| formula | symmetry | theory | Frohlich mass (hole) [m_e] | Frohlich mass (electron) [m_e] |
|---|---|---|---|---|
| zinc-blende GeSi | F$\bar{4}$3m, No. 216 | r2SCAN | 0.30 | 0.32 |